Calculated properties

PET-MAD-S 1.6 (machine-learned potential) predicts that RhAsTe (Pca21) has a conventional cell volume of 239.2 Å³ and a number of formula units Z of 4.